Calculated properties

## AlGaMg₂ [P2₁/m]
r2SCAN meta-GGA results
mean Bader basin volume V_Bader of Mg: 7.6 Å3
mean Bader basin volume V_Bader of Ga: 37.9 Å3
mean Bader basin volume V_Bader of Al: 28.4 Å3

## KF·2H₂O [Pmc2₁]
r2SCAN+rVV10 results
mean Bader basin volume V_Bader of K: 20.4 Å3
mean Bader basin volume V_Bader of O: 21.4 Å3
mean Bader basin volume V_Bader of H: 1.8 Å3
mean Bader basin volume V_Bader of F: 16.3 Å3

## Hg₂LiI [Cmcm]
r2SCAN+rVV10 results
mean Bader basin volume V_Bader of Li: 4.4 Å3
mean Bader basin volume V_Bader of Hg: 28.9 Å3
mean Bader basin volume V_Bader of I: 50.3 Å3

## VSbSe₃ [Pnma]
r2SCAN+rVV10 results
mean Bader basin volume V_Bader of V: 10.7 Å3
mean Bader basin volume V_Bader of Sb: 24.4 Å3
mean Bader basin volume V_Bader of Se: 27.9 Å3

## Mn2PtSe6 [C2/m]
r2SCAN+rVV10 results
mean Bader basin volume V_Bader of Mn: 10.2 Å3
mean Bader basin volume V_Bader of Pt: 17.2 Å3
mean Bader basin volume V_Bader of Se: 26.8 Å3

## Mo₂NiTlO₈ [P3̄m1]
r2SCAN+U results
mean Bader basin volume V_Bader of Tl: 20.6 Å3
mean Bader basin volume V_Bader of Ni: 8.6 Å3
mean Bader basin volume V_Bader of Mo: 11.1 Å3
mean Bader basin volume V_Bader of O: 16.2 Å3

## PdLuNaO₃ [C2/m]
r2SCAN meta-GGA results
mean Bader basin volume V_Bader of Na: 8.3 Å3
mean Bader basin volume V_Bader of Lu: 12.1 Å3
mean Bader basin volume V_Bader of Pd: 16.0 Å3
mean Bader basin volume V_Bader of O: 13.4 Å3

## TiCoCsSe₃ [P2₁/m]
r2SCAN+rVV10 results
mean Bader basin volume V_Bader of Cs: 35.7 Å3
mean Bader basin volume V_Bader of Co: 13.2 Å3
mean Bader basin volume V_Bader of Ti: 9.9 Å3
mean Bader basin volume V_Bader of Se: 30.6 Å3